Computed values

We ran r2SCAN+rVV10 on AuPS2 [Pm, monoclinic] (at T = 600 K) and found that its a-axis κph within one 100 nm crystallite is 3.6 W m-1 K-1, its lattice thermal conductivity κL of an individual 100 nm crystallite along the b axis is 7.1 W m-1 K-1 and its single-grain lattice thermal conductivity κl (c axis, 100 nm grain) is 0.94 W m-1 K-1.

We ran r2SCAN+rVV10 with HSE06 band edges on orthorhombic TlI(010)/cubic ZnS(110) and found that its valence band offset ΔEv (positive if lower in ZnS) is 0.52 eV.

We ran r2SCAN on PdPt4Cu [P4/mmm] and found that its magnetization M is 0.14 μB per atom.

We ran r2SCAN+rVV10 on α-Al(100) on top of orthorhombic MoP2(010) and found that its work of separation per unit area is 1.60 J/m^2, its shortest film–substrate distance is 2.36 Å and its Φ(Al) − Φ(MoP2) is -0.64 eV.

We ran HSE06 on the (10-11) face of Al2H3P3O9 [P63/m, hexagonal] (outermost layer H, subsurface O and AlPO, from the bulk band edges) and found that its surface electron affinity (EA) is 0.46 eV.

We ran r2SCAN+rVV10 with HSE06 band edges on Sb on the Ca site (Sb_Ca) in AgCaSbTe3 [P21/m, monoclinic] (optimal growth conditions for forming the defect) and found that its defect formation energy E^f for a mid-gap Fermi level is 0.33 eV.

When O replacing As (O_As) in In4CdAs4Se [R3m, rhombohedral] (3a site (0, 0, 0.05), most favorable growth conditions for the defect) is calculated with r2SCAN+rVV10 with HSE06 band edges, the formation energy in the +1 charge state with the Fermi level at the valence band maximum is 1.00 eV and the formation energy in the 0 charge state with the Fermi level at the valence band maximum is 1.43 eV.

We ran r2SCAN+rVV10 on TiK2GeS5 [Cmc21, orthorhombic] and found that its CBM effective mass is 2.10 m0.

We ran r2SCAN on SnInPdBa [R3m, rhombohedral] and found that its phonon-limited basal-plane resistivity at 300 K is 30.21 uOhm cm, its c-axis electron-phonon resistivity at 300 K is 65.97 uOhm cm, its electron-phonon coupling constant λ is 0.546 and its electron mean free path at 300 K is 6.401 nm.

We ran r2SCAN+rVV10 on V3NbSe2S6 [Pmm2, orthorhombic] and found that its Nb 4d projected DOS at the Fermi level (states/eV per Nb atom) is 0.53, its V 3d projected DOS at the Fermi level (states/eV per V atom) is 0.16, its Se 4p projected DOS at the Fermi level (states/eV per Se atom) is 0.012 and its S 3p projected DOS at the Fermi level (states/eV per S atom) is 0.046.

We ran r2SCANh on HfAg8Ge3Se4S8 [Cm, monoclinic] and found that its magnetization M is 0.00 μB per atom.

We ran r2SCAN+rVV10 with HSE06 band edges on cubic NaBr(100)/chalcopyrite CuAlTe2(110), lattice match 2 and found that its valence band offset ΔEv (positive if lower in CuAlTe2) is -3.24 eV and its conduction band offset ΔEc (positive if lower in CuAlTe2) is -0.0155 eV.

When Fe2P2O7 [C2/m, monoclinic] is calculated with WC, the magnetization M is 0.73 μB per atom.

We ran r2SCAN on InAuNi2 [I-4m2, tetragonal] and found that its real dielectric function ε1(633 nm) is -5.1 and its imaginary part of the dielectric function at 633 nm is 14.

We ran r2SCAN on Ag2GeAsSe4 [P1, triclinic] and found that its plasma frequency is 2.36 eV, its root mean square (RMS) electron velocity on the Fermi surface is 3.08 ×10⁵ m/s, its ρλ is 28.4 ×10⁻¹⁶ Ω m², its ωp,min is 1.89 eV, its ωp,max is 2.77 eV and its resistivity scaling figure of merit ρλ for the best axis is 20.8 ×10⁻¹⁶ Ω m².

We ran r2SCAN on Ni4CaO6 [Cmcm, orthorhombic] and found that its largest site-resolved magnetic moment is 1.57 Bohr magnetons, its saturation magnetisation μ_0M_s is 0.00 T, its spin polarization ratio at the Fermi energy (absolute value) is 0.00 % and its FM stabilisation energy against the most favourable competing order is -28 meV per magnetic atom.

When AlYGeO5 [Pbam, orthorhombic] (+3% (010) biaxial strain) is calculated with PBEsol, the mean atomic volume is 11.0 Å³ per atom.

When Re on AlAs(001) is calculated with r2SCAN with HSE06 band edges (remark: this method failed a lab check: a barrier's change between two contacts on one III–V crystal; this method failed a lab check: a barrier's change between two nitrides or other such compounds on Si or Ge), the Schottky barrier height for electrons is 1.07 eV and the Schottky barrier height for holes is 0.92 eV.

When AlLa3S6 [Cmc21, orthorhombic] is calculated with HSE06, the computed bandgap energy is 3.09 eV.

When YP7 [P21/c, monoclinic] is calculated with HSE06, the computed minimum direct energy gap is 1.32 eV and the computed band gap with SOC is 1.14 eV.

We ran r2SCAN on Mn8Mo3Nb [P3m1, trigonal] and found that its maximum integrated spin magnetization within an atomic sphere is 2.94 Bohr magnetons.

We ran r2SCAN on IrCoHf [Imma, orthorhombic] (remark: metallic, and in good metals electrons carry most of the heat) and found that its Pugh's ductility index (B/G) is 2.24, its speed of sound (longitudinal) is 4.77 km/s, its transverse elastic wave velocity vt is 2.52 km/s, its average elastic wave velocity vm is 2.82 km/s, its θD is 339 K and its glass limit of κ_lat is 0.89 W m-1 K-1.

When AlMnLa3Se7 [P63, hexagonal] is calculated with r2SCAN+rVV10, the distance to the convex hull is 0.0 meV atom⁻¹, the E_coh is 5.11 eV atom⁻¹ and the density is 5.68 g/cc.

When Co2SrBa3O9 [P-3m1, trigonal] is calculated with r2SCAN, the mean atomic volume is 14.4 Å³ per atom.

When Al3CrLa3Ge2 [P-62m, hexagonal] is calculated with r2SCAN, the electronic DOS in a window of about ±0.2 eV centered on the Fermi energy is 0.339 states/eV per atom, the electron spin polarization in an energy window around EF is -16.59 % and the max. atomic spin moment ms is 3.389 Bohr magnetons.

When positive charge carriers (holes) in SmOCl [P4/nmm, tetragonal] is calculated with HSE06, the peak thermoelectric power factor per relaxation time at 300 K is 32 ×10¹⁰ W/(m K² s), the peak thermoelectric power factor per relaxation time at 600 K is 64 ×10¹⁰ W/(m K² s) and the peak thermoelectric power factor per relaxation time at 900 K is 79 ×10¹⁰ W/(m K² s).

We ran r2SCAN on Mo4Nb5Ti2 [C2/m, monoclinic] and found that its width of the energy range where the principal components of Re ε differ in sign is 0.00 eV and its average interband dielectric loss factor ε″ over the 800–2500 nm band is 51.

When Fe2As [P4/nmm, tetragonal] is calculated with r2SCAN, the root-mean-square displacement of Fe along one axis at 0 K is 0.046 Å and the root-mean-square displacement of As along one axis at 0 K is 0.041 Å.

When the (11-20) face of Hf3N [P6322, hexagonal] (5.5 Å slab) is calculated with optPBE-vdW, the electron work function is 3.66 eV.

We ran r2SCAN shifted to the HSE06 gap on BiAcOS2 [P4/nmm, tetragonal] and found that its RI (long-wavelength limit) is 3.25, its clamped-ion dielectric permittivity ε(∞) is 10.5, its index of refraction at 589 nm is 3.90, its birefringence Δn at long wavelengths is 0.790, its Δn(589 nm) is 1.188 and its lowest photon energy with direct absorption coefficient α_dir ≥ 1 μm⁻¹ is 1.33 eV.

We ran r2SCAN on Sc6SnGe2S3 [C2/m] and found that its EFG tensor eigenvalue Vzz for Sn is -13.2 ×10²¹ V/m², its EFG asymmetry parameter η at the Sn site is 0.91, its EFG tensor eigenvalue Vzz for Ge is -2.70 ×10²¹ V/m², its EFG asymmetry parameter η at the Ge site is 0.80, its magnitude of e²qQ/h at the Ge site is 12.8 MHz and its frequency of the uppermost Ge NQR line is 2.02 MHz.

When amorphous Sn69In19Ga12 oxide is calculated with r2SCAN+rVV10 (remark: a learned potential made the glass), the density is 6.53 g/cc.